Crystal & Symmetry & Case & Theory & Result \\
\hline
FrBaPSe₄ & P2₁/m & - & r²SCAN+rVV10 & convex hull distance ΔE_hull 0.0 meV/atom; crystallographic density Dx 5.05 g/cm3; formation energy with SOC -1.245 eV/atom \\
InSbS₄ & P2/m & (001) surface plane, 2 S termination above InSb & r²SCAN+rVV10 & vertical relaxation of surface sulfur (negative towards the centre of the slab) 0.01 Å \\
Ti₅NbSb₂ & P4̄m2 & - & r2SCAN & average volume per atom 18 A^3/atom \\
AgInSiSe₄ & I4̄ & - & r²SCAN+rVV10 shifted to the HSE06 gap & calculated absorption onset energy minus bandgap 0.16 eV; photon energy hν at the 10 per micron onset of direct absorption 3.04 eV; linear absorption coefficient (direct transitions, 589 nm) 0.00 per μm; ideal PCE at 0.5 μm absorber thickness (direct transitions only) 14.0 % \\